DFT results

Task: estimate the r²SCAN+rVV10 result for Ba<sub>2</sub>Cd<sub>2</sub>Sb<sub>3</sub> (C2/m, #12).
Answer: centroid of the phonon DOS 92 cm-1, Debye temperature Θ<sub>D</sub> based on the mean phonon frequency ⟨ω⟩ 177 K, largest phonon band gap 21 cm-1, energy of zero-point lattice vibrations 17.2 meV/atom and specific heat c<sub>v</sub> at 298 K 0.198 J g⁻¹ K⁻¹

Q: What does r2SCAN give for BaRh(BO<sub>3</sub>)<sub>2</sub> (R-3, #148)?
A: The centroid of the Ba-projected phonon DOS is 92 cm-1, the centroid of the Rh-projected phonon DOS is 263 cm-1, the centroid of the B-projected phonon DOS is 856 cm-1 and the centroid of the O-projected phonon DOS is 485 cm-1.

Task: estimate the r2SCAN result for LaMg2TaN4 (Pmn21).
Answer: centroid of the La-projected phonon DOS 128 cm-1, centroid of the Mg-projected phonon DOS 310 cm-1, centroid of the Ta-projected phonon DOS 186 cm-1 and centroid of the N-projected phonon DOS 500 cm-1